We ran PBEsol on ordered Hf0.5Zr0.5O2 (space group Pc) and found that its volume of the unit cell is 133.2 Å³ and its number of atoms in the cell is 12.

When Ta7 W1 (space group C2/m) is calculated with PBEsol, the volume of the unit cell is 278.1 Å³ and the number of formula units Z is 2.

When Mn5Ga3Ge2 (space group Cmcm) is calculated with r2SCAN, the volume of the unit cell (40 atoms) is 611.2 Å³.

We ran PBEsol on Ca2 Rh3 Zn1 (space group R-3m) and found that its volume of the unit cell (hexagonal axes) is 311.0 Å³ and its number of atoms in the cell is 18.

We ran r2SCAN+U on F6 La1 Mn1 (space group P-1) and found that its volume of the unit cell (Z = 4) is 433.6 Å³.

When Ge19 Si12 Sn1 (space group I-43m) is calculated with r2SCAN, the volume of the unit cell (Z = 2) is 1407 Å³.

We ran PBE+U on Ba2 In1 Mn1 O5 (space group Ima2) and found that its volume of the unit cell (Z = 4) is 578.2 Å³.

When C2 Ge2 Ti3 V1 (space group P3m1) is calculated with PBEsol, the volume of the unit cell (Z = 1) is 100.8 Å³ and the volume per atom is 12.60 Å³.

We ran r2SCAN on Cu1 Ni5 Zn4 (space group P4/mmm) and found that its volume of the unit cell is 114.2 Å³ and its number of formula units Z is 1.

When Sc2HfC2Br (space group P63/mmc) is calculated with r2SCAN, the volume of the unit cell is 183.7 Å³ and the number of atoms in the cell is 12.

When Ba2 Cu2 Te5 Th1 (space group Cm) is calculated with r2SCAN+rVV10, the volume of the unit cell (Z = 2) is 610.0 Å³.

We ran r2SCAN on N5 Nb1 Ni1 Ti2 (space group Cm) and found that its volume of the unit cell (18 atoms) is 202.9 Å³.

We ran r2SCAN on As1 Bi1 La1 Pd1 Rh1 (space group P4/nmm) and found that its volume of the unit cell (Z = 2) is 216.3 Å³ and its volume per atom is 21.63 Å³.

When Cd5Se4S (space group I-4) is calculated with r2SCAN, the volume of the unit cell is 561.0 Å³ and the number of formula units Z is 2.

We ran PBEsol on Bi1 O2 (space group C2/c) and found that its volume of the unit cell (24 atoms) is 338.9 Å³.

When As2 Cu2 Li1 (space group C2/m) is calculated with r2SCAN+rVV10, the volume of the unit cell (Z = 2) is 161.9 Å³.